Crystal; Symmetry; Case; experiment; Method; Remark; Result
NiPt3Cu12; Im-3m; -; -; r2SCAN; -; formation energy -0.11 eV/atom
Zn3Mo2O9; P21/m, #11; Cd-for-Zn substitution (site 3 of 3), on 1 of 6 sublattice sites; -; r2SCAN; -; "lattice constant a 7.811 Å; lattice constant b 7.195 Å; lattice constant c 8.352 Å; mean distance from the doped site to its 5 nearest neighbours 2.204 Å; change in volume per atom 2.607 %"
ordered In0.5Al0.5Bi; I-42d, #122; -; -; r2SCAN+rVV10; metallic, and in good metals electrons carry most of the heat; "bulk over shear modulus 2.00; longitudinal sound speed 3.23 km/s; transverse sound speed 1.77 km/s; mean sound speed 1.97 km/s; Debye temperature 180 K; minimum lattice thermal conductivity 0.35 W/(m K)"
ilmenite-type MnNiO3; -; -3% biaxial strain parallel to (0001), zero out-of-plane strain; unstrained MnNiO3 (R-3): ordered moment 2.2 μB (for Mn, neutron diffraction); ωB97X; -; largest spin moment on one atom 2.778 μB
Tl2BeSnTe4 (1 1 0) surface; I-42m, #121; -; -; r2SCAN+rVV10; may be polar; surface energy 0.55 J/m2
HfZrPd2Ag2In2; P-4m2, #115; -; -; r2SCAN; -; "electrons per atom (filled shells, Ag 4d) 9.7; band centre from the Fermi level (filled shells, Ag 4d) -5.65 eV; electrons per atom (filled shells, In 5s) 1.1; band centre from the Fermi level (filled shells, In 5s) -6.47 eV; electrons per atom (filled shells, In 5p) 2.6; band centre from the Fermi level (filled shells, In 5p) -2.98 eV"
YScO3; Pnma; Zr on Y's site, in the growth that favours it most; -; r2SCAN with HSE06 band edges; -; "formation energy with Fermi level at valence band top (charge +1) -3.67 eV; formation energy with Fermi level at valence band top (charge 0) 1.38 eV; formation energy with Fermi level at valence band top (charge -1) 6.70 eV; formation energy with Fermi level at valence band top (charge -2) 12.35 eV; formation energy with Fermi level at valence band top (charge -3) 18.20 eV"
Ca2TeO5; C2/c, #15; evaluated at temperature T = 600 K; -; r2SCAN; -; "frequency below which heat is carried in 100 nm grains (50%) 87 cm-1; frequency below which heat is carried in 100 nm grains (90%) 367 cm-1"